Simulation summary

- HgCuF4 (I4/mcm): r²SCAN+U average Bader volume per Cu atom 10.2 Å3, average Bader volume per Hg atom 16.5 Å3, average Bader volume per F atom 12.6 Å3
- C15b Ni4MgNd: DFT-r2SCAN average Bader volume per Nd atom 18.1 Å3, average Bader volume per Mg atom 6.1 Å3, average Bader volume per Ni atom 15.7 Å3
- RuLaB4 (Pbam): DFT-r2SCAN average Bader volume per La atom 17.3 Å3, average Bader volume per Ru atom 14.4 Å3, average Bader volume per B atom 8.8 Å3
- iron tetraphosphide (P2_1/c): DFT-r2SCAN average Bader volume per Fe atom 10.5 Å3, average Bader volume per P atom 15.2 Å3